DFT results

Calculations on CoRhAsO6 (P-31c) with r²SCAN+U yield a spin polarization of the current of -100 %.
Calculations on trigonal Cl<sub>2</sub>FeMnY<sub>2</sub> (P3m1) with r²SCAN+rVV10 yield a spin polarization of the current of 37 %.
Calculations on orthorhombic KO<sub>10</sub>V<sub>4</sub> (Cmcm) with r²SCAN+U yield a spin polarization of the current of 100 %.
With r²SCAN, we obtain for rhombohedral C<sub>2</sub>K<sub>2</sub>O<sub>6</sub>Rb (R-3m) a spin polarization of the current of -100 %.
With r²SCAN+U+rVV10, we obtain for monoclinic Au<sub>2</sub>CoF<sub>8</sub> (C2/m) a spin polarization of the current of -13 %.
With r²SCAN+rVV10, we obtain for monoclinic Ce<sub>2</sub>Cs<sub>2</sub>S<sub>6</sub>Sc (C2/m) a spin polarization of the current of 100 %.
Calculations on trigonal Eu<sub>5</sub>O<sub>15</sub>Ta<sub>4</sub> (P-3m1) with r²SCAN yield a spin polarization of the current of 72 %.